TlPb5Sn2S4Se4 (P1), close pair by r²SCAN => shortest distance between the two Tl atoms 4.112 Å